According to HSE06 hybrid DFT, LiNp4O12 (space group P-1) has a computed band gap of 2.75 eV.

According to HSE06 hybrid DFT, BiCrPaO6 (space group P-31c) has a computed band gap of 1.59 eV.

At the DD-r2SCANH level, In2GaP3 (space group I-4m2) (-0.75% biaxial strain in the (001) plane) shows a computed band gap of 1.66 eV.

At the HSE06 hybrid DFT level, K3CeSm3S8 (space group R-3m) (remark: 4f levels left out) shows a computed band gap of 2.57 eV.